First-principles data

r²SCAN+U predicts that MnSnO3 [Pnma] has a mean spins with what they induce (Mn) of 5 μB.

PET-OMat-S (machine-learned potential) predicts that TiMnNiAl [F-43m] has a lowest optical phonon at the zone centre (negative if imaginary) of 243.4 cm⁻¹.

r²SCAN+rVV10 gives CdCaBaSb₂ [Cmc2₁, orthorhombic] a bulk over shear modulus of 1.56, a longitudinal sound speed of 3.67 km/s, a transverse sound speed of 2.16 km/s, a mean sound speed of 2.39 km/s, a Debye temperature of 223 K and a minimum lattice thermal conductivity of 0.43 W/(m K).

DFT-r2SCAN predicts that SrBaNH [R3m, rhombohedral] has a formation energy of -0.7 eV/atom.

DFT-r2SCAN gives TaRhGe [P-6m2] a nearest neighbours (Rh–Ge) of 2.47 Å and a nearest neighbours (Ta–Rh) of 2.86 Å.

DFT-r2SCAN gives Ti3IrS6 [R-3] a states at the Fermi level per eV per atom of its element (Ti 3d) of 1.01, a states at the Fermi level per eV per atom of its element (Ir 5d) of 0.65 and a states at the Fermi level per eV per atom of its element (S 3p) of 0.13.

rev-vdW-DF2 gives Zr₂HfSe₆ [P3̄1m, trigonal] a theoretical band gap of 0.3 eV.

GFN1-xTB (tight binding) gives TaW7 [P4/mmm] (+1% biaxial strain in the (100) plane) an energy relative to the unstrained cell of 6.153 meV/atom and a mean in-plane stress, positive in tension of 5.649 GPa.